{"formula": "amorphous FeCoTa (atomic ratio Fe:Co:Ta = 76:13:11)", "xc": "r2SCAN", "remark": "a learned potential made the glass; some cells are partly ordered", "vibrational contribution to the entropy at 300 K [k_B per atom]": 3.73, "zero-point vibrational energy [meV per atom]": 35.0}
{"formula": "amorphous GeSbTeSe (atomic ratio Ge:Sb:Te:Se = 18:19:18:45)", "xc": "r²SCAN+rVV10", "remark": "a learned potential made the glass", "vibrational contribution to the entropy at 300 K [k_B per atom]": 5.29, "zero-point vibrational energy [meV per atom]": 23.6}